Computed values

stannite CdCu2SiTe4 [I-42m], Li substitutional on Cd, growth conditions most conducive to defect formation by r2SCAN+rVV10 with HSE06 band edges -> charge-state 0 formation energy (EF at the VB maximum) 0.54 eV, charge-state -1 formation energy (EF at the VB maximum) 0.57 eV